Computed values

CuInSnSe4 (space group I-4); r²SCAN+rVV10; E_hull: 14 meV/atom; energy of cohesion: 3.49 eV per atom; D_calc: 5.52 g/cc; SOC-corrected formation energy: -0.481 eV per atom [measured: CuInSnSe4 (tetragonal): density = 5.7 g/cm³ (experimental)]
lead zirconium titanium oxide Pb5ZrTi4O15 (space group Cmm2); r2SCAN; E_hull: 10 meV/atom; energy of cohesion: 5.82 eV per atom; D_calc: 7.73 g/cc; SOC-corrected formation energy: -2.509 eV per atom
Sr2Ca2SbAsO (space group I4mm); r²SCAN+rVV10; E_hull: 8 meV/atom; energy of cohesion: 4.39 eV per atom; D_calc: 4.29 g/cc; SOC-corrected formation energy: -1.960 eV per atom
gallium vanadium oxide GaV2O5 (space group C2/c); r²SCAN+U; E_hull: 112 meV/atom; D_calc: 4.40 g/cc
strontium aluminum titanium sulfide Sr2AlTiS5 (space group Cmc21); r2SCAN; E_hull: 40 meV/atom; energy of cohesion: 4.86 eV per atom; D_calc: 3.39 g/cc
Ba3SrNb2O9 (space group P-3m1); r2SCAN; E_hull: 8 meV/atom; energy of cohesion: 6.27 eV per atom; D_calc: 5.86 g/cc
calcium lead bromide CaPb5Br12 (space group C2/m); r²SCAN+rVV10; E_hull: 33 meV/atom; energy of cohesion: 3.20 eV per atom; D_calc: 5.42 g/cc; SOC-corrected formation energy: -1.150 eV per atom
Rb2ZnO2 (space group P21/c); r2SCAN; E_hull: 0.0 meV/atom; energy of cohesion: 3.16 eV per atom; D_calc: 4.24 g/cc
C11H15N3O6S (space group P21); r²SCAN+rVV10; E_hull: 230 meV/atom; energy of cohesion: 4.67 eV per atom; D_calc: 1.65 g/cc
CeGd2TaO7 (space group Cmcm); r²SCAN+U; E_hull: 0.0 meV/atom; D_calc: 8.06 g/cc
sodium technetium hydride Na2TcH9 (space group P-62m); r2SCAN; E_hull: 0.0 meV/atom; energy of cohesion: 2.68 eV per atom; D_calc: 2.33 g/cc
Lu2GaSbO7 (space group Imma); r2SCAN; E_hull: 12 meV/atom; energy of cohesion: 5.86 eV per atom; D_calc: 8.45 g/cc; SOC-corrected formation energy: -2.770 eV per atom
thallium strontium tantalum oxide Tl2SrTa2O7 (space group I4/mmm); r2SCAN; E_hull: 0.0 meV/atom; energy of cohesion: 6.14 eV per atom; D_calc: 8.85 g/cc; SOC-corrected formation energy: -2.625 eV per atom
sodium terbium dysprosium telluride Na2TbDyTe4 (space group P2/m); r²SCAN+rVV10 (remark: 4f levels left out); E_hull: 0.0 meV/atom; D_calc: 5.87 g/cc; SOC-corrected formation energy: -1.557 eV per atom
sodium lithium calcium fluoride NaLiCa2F6 (space group R3); r2SCAN; E_hull: 82 meV/atom; energy of cohesion: 4.90 eV per atom; D_calc: 2.80 g/cc
iron vanadium oxide Fe2V4O13 (space group P21/c); r²SCAN+U; E_hull: 0.0 meV/atom; D_calc: 3.09 g/cc [measured: Fe2V4O13 (phase not stated): density = 3.12 g/cm³ (crystalline phase)]
DyHCl2 (space group P63/mmc); r²SCAN+rVV10 (remark: 4f levels left out); E_hull: 0.0 meV/atom; D_calc: 5.04 g/cc
ZnCoGeO4 (space group P4122); r²SCAN+U; E_hull: 0.0 meV/atom; D_calc: 5.96 g/cc
lithium lead actinium telluride LiPbAcTe3 (space group P21/m); r²SCAN+rVV10; E_hull: 48 meV/atom; energy of cohesion: 3.89 eV per atom; D_calc: 6.72 g/cc; SOC-corrected formation energy: -1.171 eV per atom
magnesium iron chloride Mg5FeCl12 (space group C2/m); r²SCAN+U+rVV10; E_hull: 1 meV/atom; D_calc: 2.53 g/cc
chromium titanium oxide Cr2TiO5 (space group Cmcm); r²SCAN+U; E_hull: 43 meV/atom; D_calc: 4.35 g/cc
Na3U4O12 (space group R-3); r²SCAN+U; E_hull: 11 meV/atom; D_calc: 7.11 g/cc
magnesium cadmium telluride MgCdTe2 (space group I-42d); r²SCAN+rVV10; E_hull: 3 meV/atom; energy of cohesion: 2.81 eV per atom; D_calc: 4.79 g/cc; SOC-corrected formation energy: -0.762 eV per atom
CsRbSiOSeS (space group C2/m); r²SCAN+rVV10; E_hull: 61 meV/atom; energy of cohesion: 4.23 eV per atom; D_calc: 3.46 g/cc